Formula  Symmetry  System  Method  Lowest zone-center optical phonon frequency (negative if imaginary) [cm-1]
Li2TeIBr5  Cm  uniaxial strain ε = +1% along [100]  PET-OMat-S+D3(BJ) (machine-learned potential)  59.53